DFT results

Task: estimate the PBE result for ScSi3 (space group Pm-3m).
Answer: unit cell volume 62.37 Å³, number of atoms in the cell 4 and volume per atom 15.59 Å³

Task: estimate the r²SCANh result for Ca7Ta16PoO48 (space group Cm).
Answer: unit cell volume 1871 Å³ and number of formula units Z 2

Task: estimate the r2SCAN result for TiPd2Sn (space group I4/mmm).
Answer: unit cell volume (Z = 2) 131.9 Å³

Q: What does r2SCAN give for TaNb5N6 (space group P-6)?
A: The unit cell volume (12 atoms) is 137.3 Å³.

Q: What does r²SCAN-L give for MoPt3Zn2 (space group P4/mmm)?
A: The unit cell volume (6 atoms) is 89.11 Å³.

Task: estimate the r2SCAN result for Ni10InSn5 (space group Immm).
Answer: unit cell volume (Z = 2) 448.8 Å³

Q: What does LDA give for TaW3CN3 (space group P4mm)?
A: The unit cell volume is 81.33 Å³ and the number of formula units Z is 1.

Q: What does PET-OMAD-S (machine-learned potential) give for MgZn2Te3 (space group Imm2)?
A: The unit cell volume is 356.5 Å³ and the number of formula units Z is 2.

Q: What does HSE06 give for TaAl4 (space group R-3m)?
A: The unit cell volume (hexagonal axes, Z = 3) is 252.0 Å³ and the volume per atom is 16.80 Å³.

Task: estimate the r²SCAN+rVV10 result for CaHf4C3Bi2 (space group P-3m1).
Answer: unit cell volume (Z = 1) 176.9 Å³

Q: What does PET-OMat-S (machine-learned potential) give for TiCoNiCu (space group P4mm)?
A: The unit cell volume (4 atoms) is 48.71 Å³ and the volume per atom is 12.18 Å³.

Q: What does HSE06 give for marcasite FeS2 (space group Pnnm)?
A: The unit cell volume is 81.33 Å³ and the number of formula units Z is 2.

Task: estimate the PBEsol result for ThCr2Si2-type BaPd2As2 (space group I4/mmm).
Answer: unit cell volume 206.1 Å³ and number of atoms in the cell 10

Q: What does r2SCAN give for PdPtAg14 (space group Amm2)?
A: The unit cell volume (Z = 2) is 542.4 Å³ and the volume per atom is 16.95 Å³.

Q: What does r²SCAN+rVV10 give for HfSn2S3Se3 (space group Cm)?
A: The unit cell volume (Z = 2) is 443.6 Å³.

Q: What does r2SCAN give for HfNbCSi (space group P-3m1)?
A: The unit cell volume (Z = 2) is 117.2 Å³.